First-principles data

Within r2SCAN+U, Pb4MnSb3O13 [Cm] is found to have a total spin moment of 0.00 μB per formula unit.
Ba6Sb3Te2F11 [P3m1] was studied in HSE06+D3, where its total spin moment equals 0.00 μB per formula unit.
Within r²SCAN, Sc5HfN6 [C2/m] is found to have a total spin moment of 0.00 μB per formula unit.
Within r2SCAN+rVV10, Ni3GeS5 [P21/m] is found to have a total spin moment of 0.50 μB per formula unit.